Task: estimate the r2SCAN+rVV10 result for P31c Si3N4(10-10) on Fd-3m Si(110).
Answer: work of separation 3.09 J/m², shortest distance across 1.70 Å and interface dipole -1.25 eV

Task: estimate the r2SCAN+rVV10 result for Ta2C (0001) (P-3m1) on top of SnS2 (0001) (P-3m1) (remark: this method failed a lab check: work of separation).
Answer: work of separation 4.22 J/m²